formula, symmetry, theory, result
Mg2Os2P, P4/mbm, TM, unit-cell volume (10 atoms) 158.9 Å³
IrO2, "Pa-3, #205", r²SCAN, unit-cell volume (12 atoms) 116.5 Å³